Calculated properties

Crystal, Space group, Case, Method, Result
Pt2Ir2La3Ge4, "Immm, no. 71", -, r2SCAN, reflectance (450 nm) 41 %; reflectance (550 nm) 39 %; reflectance (633 nm) 44 %; reflectance (650 nm) 44 %
Sr2Cu4GaSi3, P-4m2, -, r2SCAN, colour CIELAB (L*) 80; colour CIELAB (a*) -2; colour CIELAB (b*) 20; colour CIELAB (C*) 20
Cd3Cs2Te4, "Ibam, no. 72", temperature: 300, Boltzmann equation in the hybrid HSE06, "mean lattice thermal conductivity at 300 K by the Boltzmann equation in HSE06 0.34 W/(m K); lattice thermal conductivity in its worst direction at 300 K by the Boltzmann equation in HSE06 0.23 W/(m K); ratio of the best direction's lattice thermal conductivity to the worst's at 300 K by the Boltzmann equation in HSE06 1.76; mean width of the phonons, as a share of their frequency, at 300 K by the Boltzmann equation in HSE06 4.82 %; share of the lattice thermal conductivity that is tunnelling between modes at 300 K by the Boltzmann equation in HSE06 27.58 %"
Al2HgTe4, "I-4, no. 82", -, Boltzmann equation in r2SCAN+rVV10, "ratio of the best direction's lattice thermal conductivity to the worst's at 300 K by the Boltzmann equation in r2SCAN 1.05; lattice thermal conductivity in its worst direction at 300 K by the Boltzmann equation in r2SCAN 1.83 W/(m K); mean width of the phonons, as a share of their frequency, in r2SCAN with dispersion forces at 300 K 1.3 %; mean lattice thermal conductivity at 300 K by the Boltzmann equation in r2SCAN 1.89 W/(m K)"
Zn2CaS3, "C2/m, no. 12", -, HSE12, volume 18.5 Å³ per atom
Mg3InGa, P21/m, -, r2SCAN, plasma frequency 7.04 eV; rms Fermi velocity 11.2 ×10⁵ m/s; resistivity times mean free path 11.9 ×10⁻¹⁶ Ω m²; lowest plasma frequency 6.66 eV; highest plasma frequency 7.59 eV; resistivity times mean free path along best axis 10.4 ×10⁻¹⁶ Ω m²
Mg3IrTa4, "Pmmm, no. 47", -, r2SCAN, density of states within about 0.2 eV of the Fermi level 0.718 states/eV per atom
KrF3, "P2_1/c, no. 14", under an applied pressure of 1.5 GPa, r2SCAN+D3(BJ), lowest optical phonon at the zone centre (negative if imaginary) 41.21 cm⁻¹